Q: What does DFT (PBEsol) give for Ni6Co3Cu2Al (space group Immm)?
A: The average distance d_avg from Co to the 12 nearest atoms is 2.474 Å.